First-principles data

r2SCAN+rVV10 gives BiSb₃Te₆ (R3m, rhombohedral) a formation energy of -0.17 eV/atom.

r²SCAN gives a hole trapped by its own lattice distortion in minrecordite CaZn(CO₃)₂ an E_trap of 0.79 eV, a trap level above the valence band edge of 1.93 eV, a lattice distortion energy of 1.14 eV and a migration barrier of 0.25 eV.

r²SCAN predicts that HfTiSbP (P3̄m1, trigonal) has an ε2^inter(3 eV) of 17 and an ε2^inter(5 eV) of 8.7.

PET-OMAD-S (machine-learned potential) predicts that In₄C₂SSe (I4̄, tetragonal) has a C44 of 50.76 GPa, a Poisson's ratio (Hill) of 0.301, a vL (polycrystal) of 4.636 km s⁻¹, a polycrystalline transverse sound velocity of 2.474 km s⁻¹ and a θD from elastic constants of 297.5 K.

r²SCAN predicts that Y3Zn2Si (P4/mmm) has a formation energy of -0.46 eV/atom.

GW (G₀W₀@r2SCAN) gives Ag₂CdSiTe₂Se₂ (C2, monoclinic) a calculated Eg of 1.43 eV.

r²SCAN gives NbPt4Zn3 (P4/mmm) an ε2^inter(3 eV) of 13 and an ε2^inter(5 eV) of 8.5.

HSE06 predicts that the (11-1) surface of Fe2O(SO4)2 (C2/m) (ending in O (out of OS) over O, S (out of OS) and O, from the bulk band edges) has a CBM depth below vacuum of 6.57 eV.